When Ag7PSe6 argyrodite is calculated with r2SCAN, the average Ag Bader charge is 0.31 e, the average P Bader charge is 0.53 e and the average Se Bader charge is -0.45 e.
When AuBiO2 (P2_1/m, monoclinic) is calculated with HSE06+D3(BJ), the computed Eg is 1.79 eV.
We ran r2SCAN on InCrZrS3 (Cmcm) and found that its elastic stiffness C11 is 89.1 GPa, its elastic stiffness C12 is 19.7 GPa, its elastic stiffness C13 is 16.8 GPa, its elastic stiffness C22 is 50.9 GPa, its elastic stiffness C23 is 20.0 GPa and its elastic stiffness C33 is 175 GPa.
When Cd2TeSe (P3m1, trigonal) is calculated with r2SCAN+rVV10 and r2SCAN, the average high-frequency dielectric constant ε∞ is 7.01.